Computed values

Q: What does r²SCAN give for Ni4Sc3 in R-3, rhombohedral?
A: The partial DOS of Sc 3d states at EF per eV and Sc atom is 0.46 and the partial DOS of Ni 3d states at EF per eV and Ni atom is 0.27.

Task: estimate the r²SCAN+rVV10 result for La6YTe8 in Fm-3m.
Answer: partial DOS of La 5d states at EF per eV and La atom 0.80, partial DOS of La 4f states at EF per eV and La atom 0.19, partial DOS of Y 4d states at EF per eV and Y atom 1.04, partial DOS of Te 5s states at EF per eV and Te atom 0.002 and partial DOS of Te 5p states at EF per eV and Te atom 0.062

Task: estimate the r²SCAN result for N3SnY4 in P6_3/mmc, hexagonal.
Answer: partial DOS of Y 4d states at EF per eV and Y atom 0.24, partial DOS of Sn 5s states at EF per eV and Sn atom 0.017, partial DOS of Sn 5p states at EF per eV and Sn atom 0.21 and partial DOS of N 2p states at EF per eV and N atom 0.019

Q: What does r²SCAN+rVV10 give for Bi5Pd2Sr4 in P2/m, monoclinic?
A: The partial DOS of Sr 4d states at EF per eV and Sr atom is 0.25, the partial DOS of Pd 4d states at EF per eV and Pd atom is 0.19, the partial DOS of Bi 6s states at EF per eV and Bi atom is 0.025 and the partial DOS of Bi 6p states at EF per eV and Bi atom is 0.45.

Task: estimate the r²SCAN result for MgPd2Al2 in P4/mbm.
Answer: partial DOS of Pd 4d states at EF per eV and Pd atom 0.14 and partial DOS of Al 3p states at EF per eV and Al atom 0.27

Q: What does r²SCAN give for C4TaZr3 in Pm-3m, cubic?
A: The partial DOS of Zr 4d states at EF per eV and Zr atom is 0.19, the partial DOS of Ta 5d states at EF per eV and Ta atom is 0.31 and the partial DOS of C 2p states at EF per eV and C atom is 0.16.

Task: estimate the r²SCAN result for Fe9Hf2La in R-3m, rhombohedral.
Answer: partial DOS of La 5d states at EF per eV and La atom 0.31, partial DOS of La 4f states at EF per eV and La atom 0.056, partial DOS of Hf 5d states at EF per eV and Hf atom 0.34 and partial DOS of Fe 3d states at EF per eV and Fe atom 0.42

Q: What does r²SCAN give for CuGa2Ti2 in P4/mbm, tetragonal?
A: The partial DOS of Ti 3d states at EF per eV and Ti atom is 0.80, the partial DOS of Cu 3d states at EF per eV and Cu atom is 0.10, the partial DOS of Ga 4s states at EF per eV and Ga atom is 0.011 and the partial DOS of Ga 4p states at EF per eV and Ga atom is 0.15.